{"compound": "Cu₂ZrCl₆", "space_group": "P3̄, No. 147", "method": "DFT-r2SCAN", "unit cell volume [Å³]": 216.2, "number of formula units Z": 1, "volume per atom [Å³]": 24.02}
{"compound": "Li₂Mn₃GeO₆", "space_group": "P3̄1m, No. 162", "method": "r²SCAN+U", "unit cell volume (24 atoms) [Å³]": 252.7}
{"compound": "Zn₃S₂Te", "space_group": "Imm2, No. 44", "method": "DFT-HSE06", "unit cell volume (12 atoms) [Å³]": 272.2}
{"compound": "ZrZnAg", "space_group": "I4mm, No. 107", "method": "DFT-PBEsol", "unit cell volume (Z = 2) [Å³]": 104.0}
{"compound": "Nb₂MnIn", "space_group": "P4/mmm, No. 123", "method": "DFT-PBEsol", "unit cell volume (4 atoms) [Å³]": 66.18, "volume per atom [Å³]": 16.54}
{"compound": "Nb₃CoC₄", "space_group": "Pm3̄m, No. 221", "method": "DFT-r2SCAN", "unit cell volume (8 atoms) [Å³]": 86.24}
{"compound": "LaB₄N₅", "space_group": "Pmn2₁, No. 31", "method": "r²SCAN+rVV10", "unit cell volume (20 atoms) [Å³]": 216.0}
{"compound": "Al₂AsSb", "space_group": "P3m1, No. 156", "method": "DFT-r2SCAN", "unit cell volume (4 atoms) [Å³]": 104.3, "volume per atom [Å³]": 26.07}